First-principles data

| compound | symmetry | theory | ε∞ | refractive index | birefringence | reflectance R (hν < Eg) | αe [Å³ per formula unit] |
|---|---|---|---|---|---|---|---|
| monoclinic C₆H₄CdN₄S₂ | #11 | HSE06 | 3.08 | 1.76 | 0.323 | 0.075 | 22.5 |